Task: estimate the GW (G0W0 from HSE06) result for CuAuF6 [R-3].
Answer: distance between the two spins' valence tops 1.66 eV, distance between the two spins' conduction bottoms 1.03 eV, quasiparticle weight at valence top 0.68 and quasiparticle weight at conduction bottom 0.60